[r2SCAN+rVV10] Na2SbBr5 (C2): enthalpy of formation = -1.18 eV/atom
[PET-OMAD-S (machine-learned potential)] Al2GaP2As (I-4m2): G_VRH = 40.56 GPa, E_VRH = 103.3 GPa, elastic stiffness constant C11 = 140.1 GPa, elastic stiffness constant C12 = 31.27 GPa, elastic stiffness constant C13 = 57.66 GPa, elastic stiffness constant C33 = 112.4 GPa
[HSE] Li3SbS4 (Pmn21): calculated smallest direct gap = 3.42 eV, calculated fundamental gap including spin–orbit effects = 3.32 eV
[PET-OMat-S (machine-learned potential)] B3 BeSe: lattice thermal conductivity at 300 K, averaged over x, y and z = 108.3 W m-1 K-1, mean phonon thermal conductivity κph at 300 K, excluding phonon-isotope scattering = 265.7 W m-1 K-1